Simulation summary

crystal; space group; method; remark; highest Γ-point phonon frequency [cm^-1]
Ir2NiSe5; Cmcm; r²SCAN+rVV10; "has imaginary modes; without LO-TO splitting"; 301